According to r2SCAN+D3(BJ), ZrTaSnS$_{6}$ (Cm, #8) (under biaxial strain of -0.5% in the (001) plane) has a longest Sn–neighbour distance in the first coordination sphere of 2.639 Å and a strain perpendicular to the (001) plane of 0.348 %.